First-principles data

compound; symmetry; system; method; lattice thermal conductivity along c at 300 K by the Boltzmann equation in HSE06 [W/(m K)]
KGeB3; No. 166; temperature: 300; HSE06; 16.12